| crystal | symmetry | method | remark | result |
|---|---|---|---|---|
| Sc2ZrNiAu2Al3 | Amm2 | PET-OMat-S (machine-learned potential) | - | volume of the unit cell (18 atoms) 320.5 Å³ |
| HgSnBiAs | I212121 | PET-OMAD-S (machine-learned potential) | - | volume of the unit cell 516.0 Å³; number of formula units Z 4 |
| AlB2-type ZrB2 | P6/mmm | r2SCAN | - | volume of the unit cell 30.87 Å³; number of formula units Z 1 |
| Zr2HfN3 | Immm | HSE06 | - | volume of the unit cell 141.2 Å³; number of atoms in the cell 12; volume per atom 11.77 Å³ |
| MgZnSnO4 | Cm | PBEsol | doubtful: two programs disagree under PBEsol | volume of the unit cell 177.7 Å³; number of atoms in the cell 14; volume per atom 12.70 Å³ |
| Na2PdH4 | I4/mmm | SevenNet-l3i5 (machine-learned potential) | - | volume of the unit cell 188.7 Å³; number of atoms in the cell 14 |
| MgCd2ZnSe4 | Amm2 | PBEsol | - | volume of the unit cell 418.4 Å³; number of formula units Z 2 |
| InGa3BP5 | R3m | PBEsol | - | volume of the unit cell (hexagonal axes, Z = 3) 580.7 Å³ |